Simulation summary

formula	symmetry	theory	remark	result
Ba3Sr3Ir3Al2Ga	Cm	DFT-HSE06	-	cell volume V (Z = 2) 843.5 Å³
NaBeAs	P-6m2	DFT-r2SCAN	-	volume of the unit cell (3 atoms) 56.88 Å³
ScZrRh6	P63/mmc	DFT-r2SCAN	-	unit cell volume 240.6 Å³; number of formula units Z 2; volume per atom 15.04 Å³
HgBe3Se4	P-43m	PET-OMat-S (machine-learned potential)	-	unit cell volume 163.1 Å³; number of atoms in the cell 8
ScGaN2	C2/m	DFT-PBE	-	unit cell volume 256.4 Å³; number of formula units Z 6
ZrN2O6F2	P-3m1	SevenNet-0+D3(BJ) (machine-learned potential)	-	unit cell volume 135.7 Å³; number of atoms in the cell 11
Sc5Ag4Zn	P4/mmm	DFT-r2SCAN	-	volume of the unit cell (10 atoms) 196.4 Å³; volume per atom 19.64 Å³
GeSiC2	R3m	GFN1-xTB (tight binding)	-	cell volume (hexagonal axes) 146.5 Å³; number of formula units Z 3; volume per atom 12.21 Å³
C6N6O3	P21	rVV10	-	volume of the unit cell (30 atoms) 380.1 Å³
URuGa5	P4/mmm	DFT-r2SCAN	not the ground state; doubtful	unit cell volume (Z = 1) 126.7 Å³
LaIn3	Pm-3m	optB86b-vdW	-	unit cell volume 106.9 Å³; number of atoms in the cell 4; volume per atom 26.72 Å³
TiCoSi	P-62m	DFT-r2SCAN	-	conventional cell volume (9 atoms) 115.6 Å³; volume per atom 12.84 Å³